We ran HSE on MgS [P6₃/mmc] and found that its unit-cell volume (8 atoms) is 140.6 Å³.
When La₃Mg₇Sn₄ [C2/m] is calculated with r²SCAN, the unit cell volume (Z = 2) is 733.0 Å³ and the volume per atom is 26.18 Å³.
When Mn₃GeTe [P4/nmm] is calculated with r2SCAN+rVV10, the unit cell volume is 217.6 Å³ and the number of formula units Z is 2.
When RbNa₂F₃ [Immm] is calculated with PET-MAD-S 1.6 (machine-learned potential), the cell volume V is 191.5 Å³ and the number of atoms in the cell is 12.
We ran PBE+U on Gd3Al2Sb3P6 [I-43m] and found that its unit cell volume (Z = 4) is 1482 Å³ and its volume per atom is 26.47 Å³.
When ZnPbS2 [R-3m] is calculated with WC, the unit cell volume (hexagonal axes) is 246.3 Å³, the number of atoms in the cell is 12 and the volume per atom is 20.52 Å³.
We ran r²SCAN on NbCo₆Mo [P4/mmm] (remark: doubtful) and found that its volume of the conventional unit cell (Z = 1) is 94.56 Å³.
When Heusler Pd2HfAl [Fm-3m] is calculated with r2SCAN0, the unit cell volume is 258.2 Å³ and the number of formula units Z is 4.